Simulation summary

Formula, Symmetry, Functional, Remark, Total spin moment [μB/formula unit]
Hg3MnS2F6, "P-3m1, No. 164", r²SCAN+rVV10, the magnetic order is undecided, 0.00
Y2HfO5, C2/c, HSE06, -, 0.00